First-principles data

1. Fe4SeTe3 (space group Fmm2): PBE cell volume V 732.9 Å³, number of atoms in the cell 32
2. orthorhombic SiS2 (space group Ibam): rev-vdW-DF2 (remark: doubtful: it relaxed to a cell whose proportions differ from the given one's by over 8%) cell volume 289.2 Å³, number of atoms in the cell 12
3. K2ClBr (space group R-3m): PBEsol cell volume V (hexagonal axes) 393.2 Å³, number of formula units Z 3
4. Si3GeSn2 (space group Imm2): PBE volume of the unit cell 311.6 Å³, number of atoms in the cell 12